Calculated properties

With DFT (r2SCAN), we obtain for orthorhombic Au4Ge4La3 (Immm) an E above hull of 41 meV atom⁻¹, an E_coh of 4.52 eV atom⁻¹, a total DOS at the Fermi energy of 0.27 per eV per atom, a bare linear specific-heat coefficient γ_b of 7.0 mJ/(mol K²), a ρ_calc of 10.2 g/cm3 and a ΔH_f (incl. SOC) of -0.799 eV atom⁻¹.